DFT results

Task: estimate the HSE06 + spin-orbit coupling result for valence-band holes in monoclinic BaO<sub>5</sub>Zr<sub>2</sub> [C2/m, No. 12].
Answer: Seebeck coefficient at 300 K (doping 1e+18 per cm³) 656 μV/K, Seebeck coefficient at 300 K (doping 1e+19 per cm³) 458 μV/K, Seebeck coefficient at 300 K (doping 1e+20 per cm³) 259 μV/K and Seebeck coefficient at 300 K (doping 1e+21 per cm³) 69 μV/K

Q: What does r2SCAN+rVV10 give for SiC:H glass (8 at.% Si, 66 at.% C and 26 at.% H, density 2.274 g/cm³) (remark: a learned potential made the glass; this method failed its lab check; its conductivities tend to be low)?
A: The Allen-Feldman thermal conductivity (100 K) is 0.393 W/(m K), the Allen-Feldman thermal conductivity (150 K) is 0.638 W/(m K), the Allen-Feldman thermal conductivity (200 K) is 0.848 W/(m K), the Allen-Feldman thermal conductivity (250 K) is 1.02 W/(m K), the Allen-Feldman thermal conductivity (400 K) is 1.36 W/(m K) and the Allen-Feldman thermal conductivity (500 K) is 1.50 W/(m K).

Task: estimate the r2SCAN+rVV10 with HSE06 band edges result for F-43m BAs(110) with a R-3c AlF<sub>3</sub>(01-12) overlayer.
Answer: valence offset (film less substrate) -7.47 eV and conduction offset (film less substrate) 1.52 eV

Q: What does HSE give for C10H8BCl2N2 [P-1]?
A: The theoretical band gap is 0.3 eV.